Simulation summary

DFT (r2SCAN) gives Mo3N4 (space group Cmc21) a cell volume V (28 atoms) of 301.8 Å³.
r2SCAN+SOC gives MoSn2 (space group I4/mcm, No. 140) a cell volume V (12 atoms) of 249.2 Å³.
GAM gives NiAg7Al8 (space group Pm-3m, No. 221) a cell volume V of 260.8 Å³, a number of formula units Z of 1 and a volume per atom of 16.30 Å³.
HSEsol gives CsErS2 (space group R-3m) a cell volume V (hexagonal axes, Z = 3) of 332.1 Å³.
DFT (r2SCAN) gives SrPtGe3 (space group I4mm, No. 107) a cell volume V of 206.0 Å³, a number of atoms in the cell of 10 and a volume per atom of 20.60 Å³.
DFT (r2SCAN) predicts that BaTi15C12S6 (space group P-31m, No. 162) has a cell volume V (34 atoms) of 456.3 Å³ and a volume per atom of 13.42 Å³.
DFT (r2SCAN) predicts that AcFeO6Cl (space group P312, No. 149) has a cell volume V (9 atoms) of 116.6 Å³ and a volume per atom of 12.95 Å³.
DFT (r2SCAN) predicts that K2Sc3Zr6O4N8 (space group Cm) has a cell volume V (46 atoms) of 631.1 Å³ and a volume per atom of 13.72 Å³.
r2SCAN+U gives LiCoSO3F3 (space group P-1, No. 2) a cell volume V of 253.1 Å³ and a number of formula units Z of 2.
DFT (r2SCAN) gives Mg3Ag3Ga8 (space group Immm) a cell volume V of 499.0 Å³ and a number of atoms in the cell of 28.
r2SCAN+U predicts that Cr2VO6 (space group Cm, No. 8) has a cell volume V (Z = 4) of 349.2 Å³.
optB88-vdW predicts that Mo2SnS2Se4 (space group P3m1, No. 156) has a cell volume V (Z = 1) of 200.4 Å³.
DFT-PBEsol predicts that CoMn3 (space group P4/nmm, No. 129) (remark: doubtful) has a cell volume V of 82.22 Å³, a number of formula units Z of 2 and a volume per atom of 10.28 Å³.
DFT (r2SCAN) predicts that Nb4WSi5 (space group R-3m, No. 166) has a cell volume V (hexagonal axes) of 500.2 Å³, a number of formula units Z of 3 and a volume per atom of 16.67 Å³.
N12 gives BeCd3Te4 (space group I-42m, No. 121) a cell volume V of 492.7 Å³ and a number of atoms in the cell of 16.
DFT-PBEsol gives LiNbO3-type LiReO3 a cell volume V (hexagonal axes) of 299.0 Å³ and a number of formula units Z of 6.
DFT (r2SCAN) predicts that Ni4LiSb (space group C2/m) has a cell volume V of 144.3 Å³, a number of formula units Z of 2 and a volume per atom of 12.02 Å³.
PBE0 gives Fe2(SeO3)3 (space group P6_3/m, No. 176) a cell volume V of 412.4 Å³ and a number of atoms in the cell of 28.
r2SCAN+rVV10 gives NaSbOF4 (space group C2/c, No. 15) a cell volume V of 394.8 Å³, a number of formula units Z of 4 and a volume per atom of 14.10 Å³.
PET-OMat-S (machine-learned potential) predicts that ZnCrF6 (space group R-3, No. 148) has a cell volume V (hexagonal axes, 24 atoms) of 316.0 Å³.
DFT-PBEsol predicts that spinel MgGa2O4 has a cell volume V (Z = 8) of 585.4 Å³.
r2SCAN+rVV10 gives Li5RhPd4In6 (space group F-43m, No. 216) a cell volume V (128 atoms) of 2112 Å³ and a volume per atom of 16.50 Å³.
DFT (r2SCAN) gives Zr3Co6Ge2 (space group Im-3m, No. 229) a cell volume V of 634.9 Å³ and a number of formula units Z of 4.
PET-OMat-S+D3(BJ) (machine-learned potential) predicts that Ga4Se3S (space group P3m1, No. 156) has a cell volume V (16 atoms) of 380.0 Å³.
SevenNet-l3i5 (machine-learned potential) gives ZnGaAlSe3Te (space group P1, No. 1) a cell volume V of 187.3 Å³ and a number of formula units Z of 1.
DFT-PBEsol gives Ru2IrNiAl4 (space group Pmm2, No. 25) a cell volume V (8 atoms) of 103.2 Å³ and a volume per atom of 12.90 Å³.
DFT (LDA) gives LaB6 (space group Pm-3m, No. 221) a cell volume V (Z = 1) of 69.04 Å³.
DFT-PBEsol gives Sc3Zn2Sn (space group P4/mmm) a cell volume V of 115.3 Å³ and a number of formula units Z of 1.
MACE-MPA-0 (machine-learned potential) predicts that ZnIn2Se4 (space group Fd-3m, No. 227) has a cell volume V (Z = 8) of 1441 Å³ and a volume per atom of 25.73 Å³.
DFT (r2SCAN) predicts that ScMo (space group P4/nmm, No. 129) has a cell volume V (4 atoms) of 78.20 Å³.
PET-OMat-S (machine-learned potential) gives Zn3CdHg2S6 (space group P1, No. 1) a cell volume V (12 atoms) of 278.5 Å³ and a volume per atom of 23.21 Å³.
PW91 gives Cs2TiCl6 (space group Fm-3m) a cell volume V of 1187 Å³ and a number of atoms in the cell of 36.